Computed values

Ba2V5O9 (P4/mmm), N substituting for O (site 4 of 4), 1 in 18 / r²SCAN / substitutional energy 3.05 eV
trigonal Ag2 Ca1 Se2 (P-3m1), substitutional Zn on the Ag site, 1 of 12 replaced / r²SCAN-L (remark: doubtful: it includes the strain energy of another functional's geometry) / substitutional energy 0.72 eV
tetragonal Ca1 Ni4 Sn2 (I4/mcm), substitutional Pt on the Ni site, 1 of 16 replaced / HSE / substitutional energy -0.80 eV
orthorhombic Cu1 Hf1 S4 Sc1 (Imma), substitutional P on the S site (next to 1 Cu, 1 Hf and 2 Sc), 1 of 16 replaced / r²SCAN / substitutional energy 2.61 eV